At the r2SCAN+U level, CaLaNiFeO₆ [Pc] (at 300 K) shows a lattice thermal conductivity within one 100 nm grain (a) of 2.8 W/(m K), a lattice thermal conductivity within one 100 nm grain (b) of 2.5 W/(m K) and a lattice thermal conductivity within one 100 nm grain (c) of 2.6 W/(m K).
According to r2SCAN, YZrCu₆ [Pmm2] has a states at the Fermi level of 0.63 per eV per atom.
At the r2SCAN level, GaVMo3S8 [R3m] shows an energy above hull of 24 meV/atom, a cohesive energy of 4.67 eV/atom and a density of 4.74 g/cm³.
At the r2SCAN+rVV10 with HSE06 band edges level, P2/c InNbO4(110) on Fm-3m LiCl(100), fit 2 shows a valence offset (film less substrate) of -0.893 eV and a conduction offset (film less substrate) of -3.92 eV.
At the r2SCAN level, the (100) face of SrIrIn₆ [Pmma] (a half-occupied layer of In termination above In) shows a mean surface energy of 0.80 J/m² and a mean tensile surface stress averaged over directions of 0.4 N/m.
At the HISS level, the (112̄0) face of KTaO₃ [R3̄] (10.9 Å film) shows a surface ionization energy of 8.13 eV.
According to MACE-MPA-0+D3(BJ) (machine-learned potential), ordered Ta₀.₇₅Nb₀.₂₅CoGe [P4̄3m] (+0.5% uniaxial strain along [110]) (remark: without LO-TO splitting) has a top optical phonon of 258 cm-1.
At the r2SCAN + spin-orbit coupling level, holes in TlBe2F5 [C2/c] shows a highest power factor over relaxation time (300 K) of 25 ×10¹⁰ W/(m K² s), a highest power factor over relaxation time (600 K) of 36 ×10¹⁰ W/(m K² s) and a highest power factor over relaxation time (900 K) of 40 ×10¹⁰ W/(m K² s).
When Mg3(PO4)2 (P21/c) is measured, the formation enthalpy is -3780.7 kJ/mol (298 K). At the r2SCAN level, farringtonite Mg3(PO4)2 [P21/c] shows an energy of formation of -2.83 eV/atom.
At the r2SCAN with HSE06 band edges level, praseodymium at the barium position in orthorhombic BaZn₂As₂ (in the growth that favours it most) (remark: further charges may be stable) shows a formation energy with Fermi level in mid gap of 0.62 eV.
According to r2SCAN+rVV10, IrTe6Cl3 [R-3c] (at 300 K) has a median speed (heat carriers along the worst direction) of 1.1 km/s and a median lifetime (heat carriers along the worst direction) of 22 ps.
According to r2SCAN+rVV10, Y₂SnSe [R3̄m] has a reflectance (450 nm) of 37 %, a reflectance (550 nm) of 40 %, a reflectance (633 nm) of 40 % and a reflectance (650 nm) of 39 %.